Computed values

YZrMo4 in F-43m, Hf substituting for Zr, 1 in 4 by HISS+SOC -> DOS within ~0.4 eV of E$_F$ 0.718 states/eV per atom
Ba3Pt2Bi4 in C2/m by r2SCAN+rVV10 -> DOS at E$_F$ with SOC 0.20 per eV per atom
rock salt SrSe in Fm$\bar{3}$m, #225, substitutional La impurity at the Sr site by r2SCAN+rVV10 with HSE06 band edges (remark: further charges may be stable) -> (+/0) donor level above the valence band 3.02 eV, (+/0) donor level below the conduction band 0.05 eV
FrSc5S8 in C2/m by r2SCAN meta-GGA -> E$_{hull}$ 0.0 meV per atom, ρ 3.58 g/cm3, formation energy with SOC -2.162 eV per atom
tetragonal Fe$_2$RhPd in P4/mmm, #123 by r2SCAN with spin–orbit coupling -> MCA energy -0.042 meV per magnetic atom, spin magnetization 1.70 T
NbOI3 in C2 by r2SCAN+rVV10 -> elastic tensor component C$_{11}$ 24.6 GPa, elastic tensor component C$_{12}$ 4.9 GPa, elastic tensor component C$_{13}$ 5.6 GPa, elastic tensor component C$_{22}$ 69.0 GPa, elastic tensor component C$_{23}$ 9.7 GPa, elastic tensor component C$_{33}$ 37.4 GPa
monoclinic AuSb$_2$S$_2$ in P2$_1$/m, #11, two-dimensional (2D) nanosheet, 1L by HISS (remark: doubtful) -> work function Φ 5.75 eV
cubic Tl$_4$CaPu$_3$O$_{12}$ in Im$\bar{3}$m, #229 by r2SCAN+U -> net magnetization 0.30 Bohr magnetons per atom